Q: What does PBEsol give for Hf3SnO8 (Pm-3m)?
A: The volume of the conventional unit cell (Z = 1) is 128.6 Å³ and the volume per atom is 10.72 Å³.

Task: estimate the r2SCAN result for Pb3SnCaS5 (Imm2).
Answer: unit cell volume (20 atoms) 513.5 Å³ and volume per atom 25.68 Å³